crystal	space group	case	method	remark	result
orthorhombic AuSb2P	Pmm2	-	r2SCAN	-	position of the reflectivity dip 540 nm; dip reflectivity R_dip 66 %
diamond cubic Si	Fd-3m	Zn on Si's site next to interstitial C	HSE06	Zn_Si–C_i(0) can rearrange into a lower defect; Zn_Si–C_i(0) has rearranged away from the named sites; the host may rearrange around Zn_Si–C_i(0); Zn_Si–C_i can rearrange into a lower defect	pairing energy (energy cost of separating the pair) for Zn_{Si}′ + C_{i}^{•} → (Zn_{Si}-C_{i})^{×} 1.73 eV